Simulation summary

[r²SCAN] Mo₁₃Cr₃ [Amm2]: Cr–Cr nearest-neighbor distance = 2.67 angstrom, nearest-neighbour Mo–Cr distance = 2.68 angstrom, Mo–Mo nearest-neighbor distance = 2.69 angstrom
[r²SCAN] LiThPdIn [F4̄3m]: nearest-neighbour Li–In distance = 3.00 angstrom, nearest-neighbour Th–Pd distance = 3.00 angstrom
[r²SCAN] NbNiGa [P-6m2]: nearest-neighbour Ni–Ga distance = 2.40 angstrom, nearest-neighbour Nb–Ni distance = 2.79 angstrom
[r2SCAN+U] BaCrF₄ [I4/mcm]: nearest-neighbour Cr–F distance = 1.96 angstrom, nearest-neighbour Ba–F distance = 2.66 angstrom
[r2SCAN+rVV10] FeSbO₂At [P2₁/m]: nearest-neighbour Fe–O distance = 2.00 angstrom, nearest-neighbour Sb–O distance = 2.00 angstrom, nearest-neighbour Fe–At distance = 2.65 angstrom
[r²SCAN] Pd₇SnAs₂Te₂ [I4/mmm]: nearest-neighbour Pd–As distance = 2.42 angstrom, nearest-neighbour Pd–Te distance = 2.69 angstrom, nearest-neighbour Pd–Sn distance = 2.80 angstrom
[r²SCAN] MgRhIrGa [F4̄3m]: nearest-neighbour Ir–Ga distance = 2.63 angstrom, nearest-neighbour Mg–Rh distance = 2.63 angstrom, nearest-neighbour Rh–Ga distance = 2.63 angstrom
[r2SCAN+U] MgNi₂O₄ [I4₁/a]: nearest-neighbour Ni–O distance = 1.88 angstrom, nearest-neighbour Mg–O distance = 1.96 angstrom
[r²SCAN] Ti₆AuC₄ [Cmcm]: nearest-neighbour Ti–C distance = 2.07 angstrom, nearest-neighbour Ti–Au distance = 2.58 angstrom
[r²SCAN] La₂Ni₁₆Cu [R3m]: nearest-neighbour Ni–Cu distance = 2.36 angstrom, Ni–Ni nearest-neighbor distance = 2.36 angstrom, nearest-neighbour La–Ni distance = 2.94 angstrom, nearest-neighbour La–Cu distance = 2.97 angstrom
[r²SCAN] MgZr₉In₂ [P4/mmm]: nearest-neighbour Zr–In distance = 3.15 angstrom, Zr–Zr nearest-neighbor distance = 3.15 angstrom, nearest-neighbour Mg–Zr distance = 3.16 angstrom
[r²SCAN] Fe₆AlSn [P4/mmm]: nearest-neighbour Fe–Al distance = 2.53 angstrom, Fe–Fe nearest-neighbor distance = 2.53 angstrom, nearest-neighbour Fe–Sn distance = 2.65 angstrom